First-principles data

According to r2SCAN + SOC, HfTi5Mn4 (P4/mmm, #123) has a magnetocrystalline anisotropy energy per unit volume of -1.17 MJ/m³, an E_MAE of -0.27 meV per magnetic atom and a spin-only saturation magnetization μ₀M_s of 0.24 T.
At the DFT (r2SCAN) level, Mg5Ga2Sn (I4/mcm, #140) shows a heat of formation of -0.14 eV per atom.
At the r2SCAN+rVV10 level, K2NaAgCl4 (Imma, #74) shows a heat of formation of -1.82 eV per atom.
According to DFT (r2SCAN), Al3CrS6 (R3, #146) has a volume per atom of 17.7 A^3/atom.
According to DFT (r2SCAN), HfNi8 (I4/mmm, #139) has a calculated electronic band gap E_g with SOC included of 0.00 eV.
At the DFT (r2SCAN) level, BiScO3 (Pnma, #62) shows a high-frequency dielectric constant of 5.27, an ε_0 − ε_∞ of 34.4, an optical index n of 2.30, a birefringence Δn of 0.107, a normal-incidence reflectance below the band gap of 0.154 and an electronic polarizability of 9.65 Å³ per formula unit.
According to r2SCAN+U, La2CuPdO6 (P21/c) has a number of 5d electrons per lanthanum atom in filled states of 1.1, a mean energy of the filled lanthanum 5d states measured from the valence band edge of -2.82 eV, a number of 4f electrons per lanthanum atom in filled states of 0.2, a mean energy of the filled lanthanum 4f states measured from the valence band edge of -1.92 eV, a number of 3d electrons per copper atom in filled states of 9.1 and a mean energy of the filled copper 3d states measured from the valence band edge of -3.59 eV.
At the SCAN+rVV10 level, TiSn3S4Se4 (P3m1, #156) shows a volume per atom of 24.1 A^3/atom.
According to DFT (r2SCAN), In14GaBi (P4/mmm, #123) has a free-carrier plasma frequency of 7.32 eV, a Fermi velocity v_F (rms) of 11.0 ×10⁵ m/s, an electrical resistivity times electron MFP of 10.8 ×10⁻¹⁶ Ω m², a lowest free-carrier plasma energy of 7.16 eV, a max. plasma freq. of 7.40 eV and a product of resistivity and electron mean free path along the most favourable axis of 10.5 ×10⁻¹⁶ Ω m².
At the DFT (r2SCAN) level, TiCoRh4Zn2 (P4/mmm) shows a calculated band gap of 0.00 eV.
According to DFT (r2SCAN), Au6GaSb2 (C2/m, #12) has a heat of formation of 0.02 eV per atom.
According to DFT (r2SCAN), Sc2Pd5Au (Pbam) has a modulus of rigidity of 74.4 GPa, an E of 193 GPa, a Poisson's ratio ν of 0.30, a calculated density of 10.7 g cm⁻³, a K of 161 GPa and an elastic anisotropy index Aᵁ of 0.31.
According to r2SCAN+rVV10, CsLi2TeI (I4mm, #107) has a number of 5p electrons per iodine atom in filled states of 5.7 and a mean energy of the filled iodine 5p states measured from the valence band edge of -2.61 eV.
According to DFT (r2SCAN), MnNi4Pt (F-43m) has a volume per atom of 12.0 A^3/atom.
At the DFT (r2SCAN) level, CaCr2P2 (I4/mmm, #139) shows a principal component of the electric field gradient at the calcium site of -1.14 ×10²¹ V/m², a η_Q(Ca) of 0.00, a magnitude of the Ca quadrupole coupling constant of 1.13 MHz, a highest Ca NQR frequency of 0.241 MHz, a principal component of the electric field gradient at the chromium site of 3.23 ×10²¹ V/m² and a η_Q(Cr) of 0.00.
At the r2SCAN+U level, CuIn2PuO8 (P-1, #2) shows a heat of formation of -1.76 eV per atom.